Computed values

Compound	Space group	Method	Result
rock-salt ZrC	Fm-3m	DFT (r2SCAN)	unit cell volume (Z = 4) 104.6 Å³
ordered Hf₀.₅Zr₀.₅Se₂	Cmmm	PET-OMAD-S (machine-learned potential)	volume of the conventional unit cell 306.2 Å³; number of atoms in the cell 12; volume per atom 25.52 Å³
ScIn₃AlN₅	R3m	optB86b-vdW	unit cell volume (hexagonal axes) 433.6 Å³; number of formula units Z 3; volume per atom 14.45 Å³
Zr4Al3C6	P63/mmc	DFT (PBEsol)	cell volume V 315.7 Å³; number of formula units Z 2